First-principles data

Mn₄Bi₃Sb (P-6m2, No. 187); DFT-r2SCAN; density ρ 8.49 g/cc; energy above the convex hull of competing phases 3 meV atom⁻¹; cohesive energy 2.88 eV/atom; electronic density of states at the Fermi level N(EF) 0.38 per eV per atom
Na₃AlP₂ (Ibam, No. 72); vdW-DF3-opt2; density ρ 1.97 g/cc; vs measured: density = 1.94 g/cm³ (orthorhombic, X-ray density)
ordered TcSe₀.₅S₁.₅ (P-1, No. 2); DFT-r2SCAN; total magnetic moment per atom 0.00 μ_B/atom
Cs2BeMn2Te4 (P42/nnm), transition: Néel; r2SCAN+rVV10 fit to orders, Monte Carlo; antiferromagnetic ordering temperature T_N by total-energy mapping 180 K
HfO₂ (Pbca, No. 61), (001)-oriented surface, 15.1 Å thick; vdW-DF-cx; CBM depth below vacuum 3.83 eV; vs measured: HfO2 (phase not stated): surface electron affinity = 2.5 eV
NbVO₃(OH) (Cc, No. 9); r2SCAN+rVV10; volume per atom 9.9 Å3/atom
zinc-blende BN, +3% strain along the [110] axis, no transverse cell relaxation; PET-OMat-S (machine-learned potential); strain energy per atom 13.29 meV atom⁻¹; uniaxial stress (+ tensile, − compressive) 23.77 GPa
Ca₃BeTiN₄ (Pnna, No. 52), gap: HSE06, wavelength: 589, thickness: 500; PBEsol with independent particles and HSE06's gap; variation of the optical absorption onset with polarisation 0.11 eV; optical absorption coefficient α at 589 nm 0.00 per μm; high-frequency dielectric constant ε∞ in the independent-particle approximation 5.68; Abbe no. 17.0